First-principles data

Task: estimate the r2SCAN result for SnMg₈ in I4/mmm.
Answer: energy above hull 44 meV/atom, cohesive energy 1.93 eV/atom, states at Fermi level 0.38 per eV per atom, unenhanced Sommerfeld coefficient 8.01 mJ/(mol K²), density 2.56 g/cm³ and formation energy with spin-orbit coupling -0.043 eV/atom

Task: estimate the r2SCAN result for BiAu₇Ba₂ in P4̄m2.
Answer: energy above hull 61 meV/atom, cohesive energy 3.55 eV/atom, states at Fermi level 0.29 per eV per atom, unenhanced Sommerfeld coefficient 6.7 mJ/(mol K²), density 12.24 g/cm³ and formation energy with spin-orbit coupling -0.494 eV/atom

Task: estimate the r2SCAN result for ZnMn₆GeN₂ in P4/mmm.
Answer: energy above hull 0.0 meV/atom, cohesive energy 3.81 eV/atom, states at Fermi level 0.36 per eV per atom, unenhanced Sommerfeld coefficient 8.5 mJ/(mol K²) and density 6.54 g/cm³

Q: What does r2SCAN give for InAuTb in P6̄2m (remark: 4f levels left out)?
A: The energy above hull is 0.0 meV/atom, the states at Fermi level is 0.34 per eV per atom, the unenhanced Sommerfeld coefficient is 2.43 mJ/(mol K²), the density is 11.42 g/cm³ and the formation energy with spin-orbit coupling is -0.885 eV/atom.

Task: estimate the r2SCAN+rVV10 result for Ce2Y2CI5 in C2/m.
Answer: energy above hull 14 meV/atom, cohesive energy 4.54 eV/atom, states at Fermi level 0.39 per eV per atom, unenhanced Sommerfeld coefficient 9.3 mJ/(mol K²), density 5.68 g/cm³ and formation energy with spin-orbit coupling -1.292 eV/atom

Task: estimate the r2SCAN result for Al₂Y₂La in P4/mbm.
Answer: energy above hull 71 meV/atom, cohesive energy 4.19 eV/atom, states at Fermi level 0.85 per eV per atom, unenhanced Sommerfeld coefficient 10.00 mJ/(mol K²) and density 4.52 g/cm³

Q: What does r2SCAN give for In₅RuSc₆ in Cmmm?
A: The energy above hull is 50 meV/atom, the cohesive energy is 4.08 eV/atom, the states at Fermi level is 0.43 per eV per atom, the unenhanced Sommerfeld coefficient is 12.2 mJ/(mol K²) and the density is 6.18 g/cm³.

Q: What does r2SCAN+U give for Sr3FeRhO7 in I4mm?
A: The energy above hull is 21 meV/atom, the states at Fermi level is 0.21 per eV per atom, the unenhanced Sommerfeld coefficient is 6.0 mJ/(mol K²) and the density is 5.75 g/cm³.

Q: What does r2SCAN give for Sr2MgRh4Sb3 in P-4m2?
A: The energy above hull is 13 meV/atom, the cohesive energy is 4.24 eV/atom, the states at Fermi level is 0.64 per eV per atom, the unenhanced Sommerfeld coefficient is 15.1 mJ/(mol K²), the density is 7.55 g/cm³ and the formation energy with spin-orbit coupling is -0.767 eV/atom.

Task: estimate the r2SCAN result for CuNiMg₂Ge₂ in Ibam.
Answer: energy above hull 21 meV/atom, cohesive energy 3.55 eV/atom, states at Fermi level 0.44 per eV per atom, unenhanced Sommerfeld coefficient 6.18 mJ/(mol K²) and density 5.48 g/cm³

Q: What does r2SCAN give for ZnZr₈C₄ in I4/m?
A: The energy above hull is 91 meV/atom, the cohesive energy is 6.61 eV/atom, the states at Fermi level is 0.57 per eV per atom, the unenhanced Sommerfeld coefficient is 17.4 mJ/(mol K²) and the density is 6.27 g/cm³.

Q: What does r2SCAN give for Mn₄YS₈ in R3̄m?
A: The energy above hull is 66 meV/atom, the cohesive energy is 4.23 eV/atom, the states at Fermi level is 0.46 per eV per atom, the unenhanced Sommerfeld coefficient is 14.0 mJ/(mol K²) and the density is 3.44 g/cm³.

Task: estimate the r2SCAN result for In₃Au₂Pd in Cmmm.
Answer: energy above hull 89 meV/atom, cohesive energy 3.31 eV/atom, states at Fermi level 0.27 per eV per atom, unenhanced Sommerfeld coefficient 3.84 mJ/(mol K²), density 11.38 g/cm³ and formation energy with spin-orbit coupling -0.287 eV/atom

Task: estimate the r2SCAN result for RhNi₂Co in Pmm2.
Answer: energy above hull 37 meV/atom, cohesive energy 4.85 eV/atom, states at Fermi level 1.00 per eV per atom, unenhanced Sommerfeld coefficient 9.48 mJ/(mol K²) and density 10.01 g/cm³

Q: What does r2SCAN give for Bi₂GaInAu₄ in P2/m?
A: The energy above hull is 77 meV/atom, the cohesive energy is 3.00 eV/atom, the states at Fermi level is 0.42 per eV per atom, the unenhanced Sommerfeld coefficient is 7.84 mJ/(mol K²), the density is 12.65 g/cm³ and the formation energy with spin-orbit coupling is -0.044 eV/atom.

Q: What does r2SCAN+U give for IrAlFeO₆ in P3̄1c?
A: The energy above hull is 78 meV/atom, the states at Fermi level is 0.08 per eV per atom, the unenhanced Sommerfeld coefficient is 1.62 mJ/(mol K²), the density is 6.86 g/cm³ and the formation energy with spin-orbit coupling is -1.724 eV/atom.

Task: estimate the r2SCAN result for CrPd5Pt2 in Pbam.
Answer: energy above hull 19 meV/atom, cohesive energy 4.55 eV/atom, states at Fermi level 1.37 per eV per atom, unenhanced Sommerfeld coefficient 25.84 mJ/(mol K²), density 13.63 g/cm³ and formation energy with spin-orbit coupling -0.137 eV/atom

Task: estimate the r2SCAN result for Mg17Al11Ge in Cm.
Answer: energy above hull 33 meV/atom, cohesive energy 2.52 eV/atom, states at Fermi level 0.31 per eV per atom, unenhanced Sommerfeld coefficient 21.2 mJ/(mol K²) and density 2.28 g/cm³

Q: What does r2SCAN+rVV10 give for Sr2Au4SnSb3 in P-4m2?
A: The energy above hull is 58 meV/atom, the cohesive energy is 3.68 eV/atom, the states at Fermi level is 0.34 per eV per atom, the unenhanced Sommerfeld coefficient is 8.0 mJ/(mol K²), the density is 9.53 g/cm³ and the formation energy with spin-orbit coupling is -0.584 eV/atom.

Task: estimate the r2SCAN result for MnHfSi in P4/nmm.
Answer: energy above hull 40 meV/atom, cohesive energy 5.44 eV/atom, states at Fermi level 0.52 per eV per atom, unenhanced Sommerfeld coefficient 3.69 mJ/(mol K²), density 9.37 g/cm³ and formation energy with spin-orbit coupling -0.686 eV/atom

Task: estimate the r2SCAN result for Au₂Ag₂La in C2/m.
Answer: energy above hull 76 meV/atom, cohesive energy 3.76 eV/atom, states at Fermi level 0.37 per eV per atom, unenhanced Sommerfeld coefficient 4.40 mJ/(mol K²), density 11.38 g/cm³ and formation energy with spin-orbit coupling -0.455 eV/atom

Q: What does r2SCAN give for InFe₂Sc in Pmma?
A: The energy above hull is 78 meV/atom, the cohesive energy is 4.14 eV/atom, the states at Fermi level is 0.62 per eV per atom, the unenhanced Sommerfeld coefficient is 5.84 mJ/(mol K²) and the density is 6.58 g/cm³.

Q: What does r2SCAN give for Lu₃Ge₄ in Cmcm?
A: The energy above hull is 0.0 meV/atom, the cohesive energy is 4.84 eV/atom, the states at Fermi level is 0.25 per eV per atom, the unenhanced Sommerfeld coefficient is 4.13 mJ/(mol K²) and the density is 9.37 g/cm³.

Q: What does r2SCAN give for InAuMg₂Ba in I4mm?
A: The energy above hull is 65 meV/atom, the cohesive energy is 2.75 eV/atom, the states at Fermi level is 0.72 per eV per atom, the unenhanced Sommerfeld coefficient is 8.50 mJ/(mol K²), the density is 5.99 g/cm³ and the formation energy with spin-orbit coupling is -0.505 eV/atom.

Task: estimate the r2SCAN result for In₈Ni₇Nd₄ in Cmmm.
Answer: energy above hull 4 meV/atom, states at Fermi level 0.50 per eV per atom, unenhanced Sommerfeld coefficient 22.4 mJ/(mol K²) and density 8.35 g/cm³

Task: estimate the r2SCAN result for Ni₄ZrHf₂Ge₄ in Immm.
Answer: energy above hull 0.0 meV/atom, cohesive energy 5.50 eV/atom, states at Fermi level 0.27 per eV per atom, unenhanced Sommerfeld coefficient 6.9 mJ/(mol K²), density 9.95 g/cm³ and formation energy with spin-orbit coupling -0.724 eV/atom

Task: estimate the r2SCAN result for SnAu₂Tm₂ in P4₂/mnm (remark: 4f levels left out).
Answer: energy above hull 36 meV/atom, states at Fermi level 0.27 per eV per atom, unenhanced Sommerfeld coefficient 3.20 mJ/(mol K²), density 12.68 g/cm³ and formation energy with spin-orbit coupling -0.943 eV/atom

Q: What does r2SCAN give for AlCuPd₆ in P4/mmm?
A: The energy above hull is 52 meV/atom, the cohesive energy is 4.34 eV/atom, the states at Fermi level is 0.92 per eV per atom, the unenhanced Sommerfeld coefficient is 17.36 mJ/(mol K²) and the density is 10.56 g/cm³.

Q: What does r2SCAN give for Os₂NdB₂ in Fddd (remark: 4f levels left out)?
A: The energy above hull is 0.0 meV/atom, the states at Fermi level is 0.34 per eV per atom, the unenhanced Sommerfeld coefficient is 4.05 mJ/(mol K²), the density is 12.03 g/cm³ and the formation energy with spin-orbit coupling is -0.506 eV/atom.

Task: estimate the r2SCAN result for NbVWRu in F-43m.
Answer: energy above hull 74 meV/atom, cohesive energy 6.52 eV/atom, states at Fermi level 0.38 per eV per atom, unenhanced Sommerfeld coefficient 3.60 mJ/(mol K²), density 11.79 g/cm³ and formation energy with spin-orbit coupling -0.165 eV/atom

Q: What does r2SCAN give for ZnAu₄Mg₂ in C2/m?
A: The energy above hull is 85 meV/atom, the cohesive energy is 3.02 eV/atom, the states at Fermi level is 0.33 per eV per atom, the unenhanced Sommerfeld coefficient is 5.39 mJ/(mol K²), the density is 11.59 g/cm³ and the formation energy with spin-orbit coupling is -0.371 eV/atom.

Q: What does r2SCAN give for Zn₃Pd₄Sc in R3̄m?
A: The energy above hull is 18 meV/atom, the cohesive energy is 3.79 eV/atom, the states at Fermi level is 0.47 per eV per atom, the unenhanced Sommerfeld coefficient is 8.88 mJ/(mol K²) and the density is 9.35 g/cm³.